First-principles data

Within vdW-DF-cx, BTi (#62) is found to have a conventional cell volume of 83.92 Å³ and a number of atoms in the cell of 8.
Within WC, O4TiZr (#119) is found to have a conventional cell volume of 153.6 Å³ and a number of atoms in the cell of 12.
marcasite-type NiSe2 (Pnnm) was studied in r²SCAN, where its conventional cell volume equals 107.2 Å³, its number of atoms in the cell equals 6 and its volume per atom equals 17.87 Å³.
Ge6Mn6Sc (#191) was studied in PBE, where its conventional cell volume (Z = 1) equals 184.5 Å³ and its volume per atom equals 14.19 Å³.
Br4Cs2I2Pd (#139) was studied in HSEsol, where its conventional cell volume equals 637.0 Å³ and its number of atoms in the cell equals 18.
CdSnS2 (C2/m) was studied in PET-OMat-S (machine-learned potential), where its conventional cell volume (Z = 4) equals 367.6 Å³ and its volume per atom equals 22.97 Å³.
Within r²SCAN, Si3Ge3N8 (R-3m) is found to have a conventional cell volume (hexagonal axes, 42 atoms) of 383.0 Å³.
InRhRuZr (#216) was studied in r²SCAN, where its conventional cell volume (Z = 4) equals 268.2 Å³ and its volume per atom equals 16.76 Å³.